Simulation summary

1. ScV2O4 in I41/amd: r2SCAN+U ε<sub>2</sub>^inter(3 eV) 1.8, ε<sub>2</sub>^inter(5 eV) 1.0
2. CdBiSb in P1: r2SCAN+rVV10 ε<sub>2</sub>^inter(3 eV) 11, ε<sub>2</sub>^inter(5 eV) 4.7
3. Ti<sub>3</sub>GaO in Cmcm: r²SCAN ε<sub>2</sub>^inter(3 eV) 14, ε<sub>2</sub>^inter(5 eV) 8.1
4. Sr<sub>2</sub>AgAs<sub>2</sub> in C2/m: r2SCAN+rVV10 ε<sub>2</sub>^inter(0.5 eV) 0.24, ε<sub>2</sub>^inter(0.75 eV) 1.4, ε<sub>2</sub>^inter(1 eV) 1.7, ε<sub>2</sub>^inter(1.25 eV) 2.1, ε<sub>2</sub>^inter(1.5 eV) 5.0, ε<sub>2</sub>^inter(2 eV) 9.4
5. Y<sub>3</sub>Pd<sub>20</sub>P<sub>6</sub> in Fm-3m: r²SCAN ε<sub>2</sub>^inter(0.5 eV) 44, ε<sub>2</sub>^inter(0.75 eV) 47, ε<sub>2</sub>^inter(1 eV) 41, ε<sub>2</sub>^inter(1.25 eV) 26, ε<sub>2</sub>^inter(1.5 eV) 23, ε<sub>2</sub>^inter(2 eV) 14
6. ScPtGaGe in Cmc2<sub>1</sub>: r²SCAN ε<sub>2</sub>^inter(3 eV) 16, ε<sub>2</sub>^inter(5 eV) 9.6
7. Sm-type Y in R-3m: r²SCAN ε<sub>2</sub>^inter(3 eV) 11, ε<sub>2</sub>^inter(5 eV) 3.4
8. Ca<sub>2</sub>Rh<sub>12</sub>Si<sub>7</sub> in P-6: r²SCAN ε<sub>2</sub>^inter(0.5 eV) 81, ε<sub>2</sub>^inter(0.75 eV) 49, ε<sub>2</sub>^inter(1 eV) 41, ε<sub>2</sub>^inter(1.25 eV) 38, ε<sub>2</sub>^inter(1.5 eV) 30, ε<sub>2</sub>^inter(2 eV) 22
9. Pd3PtGe in C2/m: r²SCAN ε<sub>2</sub>^inter(3 eV) 12, ε<sub>2</sub>^inter(5 eV) 6.1
10. U2AsN2 in P-3m1: r²SCAN ε<sub>2</sub>^inter(0.5 eV) 34, ε<sub>2</sub>^inter(0.75 eV) 16, ε<sub>2</sub>^inter(1 eV) 11, ε<sub>2</sub>^inter(1.25 eV) 6.9, ε<sub>2</sub>^inter(1.5 eV) 7.4, ε<sub>2</sub>^inter(2 eV) 16
11. LaAuGa<sub>2</sub>Al in Imm2: r²SCAN ε<sub>2</sub>^inter(3 eV) 17, ε<sub>2</sub>^inter(5 eV) 7.5
12. ScMnRhPd in F-43m: r²SCAN ε<sub>2</sub>^inter(0.5 eV) 74, ε<sub>2</sub>^inter(0.75 eV) 48, ε<sub>2</sub>^inter(1 eV) 30, ε<sub>2</sub>^inter(1.25 eV) 21, ε<sub>2</sub>^inter(1.5 eV) 20, ε<sub>2</sub>^inter(2 eV) 13
13. SrLa2MgCo in P4/mmm: r²SCAN ε<sub>2</sub>^inter(3 eV) 8.6, ε<sub>2</sub>^inter(5 eV) 3.4
14. Sc4BiSbSe2 in P2/m: r²SCAN ε<sub>2</sub>^inter(0.5 eV) 13, ε<sub>2</sub>^inter(0.75 eV) 16, ε<sub>2</sub>^inter(1 eV) 11, ε<sub>2</sub>^inter(1.25 eV) 10, ε<sub>2</sub>^inter(1.5 eV) 10, ε<sub>2</sub>^inter(2 eV) 9.0
15. Y<sub>6</sub>C<sub>2</sub>TeSe<sub>3</sub> in C2/m: r²SCAN ε<sub>2</sub>^inter(3 eV) 5.5, ε<sub>2</sub>^inter(5 eV) 8.2
16. NdNi2In in Pmma: r²SCAN ε<sub>2</sub>^inter(3 eV) 11, ε<sub>2</sub>^inter(5 eV) 6.4